DFT results

NaOsO$_{3}$ (Fd$\bar{3}$m) / r2SCAN / cell volume (80 atoms) 1046 Å³
AuCoSn$_{2}$ (P3m1) / PBEsol / cell volume 229.2 Å³ / number of formula units Z 3 / volume per atom 19.10 Å³
USi$_{3}$ (uranium trisilicide) (Pm$\bar{3}$m) / HSE06+D3 / cell volume (Z = 1) 61.48 Å³
pyrite-type silicon diphosphide (Pa$\bar{3}$) / r2SCAN+rVV10 / cell volume (Z = 4) 186.6 Å³ / volume per atom 15.55 Å³
TmAsS (Pnma) / r2SCAN / cell volume (12 atoms) 239.0 Å³ / volume per atom 19.92 Å³
Cd$_{5}$STe$_{4}$ (C2/m) / r2SCAN / cell volume (20 atoms) 538.9 Å³
ZnAlSbTe (R3m) / LDA / cell volume (hexagonal axes, Z = 3) 335.7 Å³
Nb$_{5}$MoSi$_{2}$ (P$\bar{4}$m2) / PET-OMat-S (machine-learned potential) / cell volume (8 atoms) 131.8 Å³
BaAg$_{9}$In$_{4}$ (I4/mcm) / r2SCAN / cell volume 1201 Å³ / number of formula units Z 4
K$_{2}$V$_{3}$O$_{5}$ (Cm) / r2SCAN+U / cell volume 237.8 Å³ / number of formula units Z 2
Mn6Zn2CN (Fm-3m) / HISS / cell volume 548.5 Å³ / number of atoms in the cell 40 / volume per atom 13.71 Å³
Na$_{2}$SeO$_{4}$ (disodium selenate) (Fddd) / r2SCAN+rVV10 / cell volume 755.4 Å³ / number of atoms in the cell 56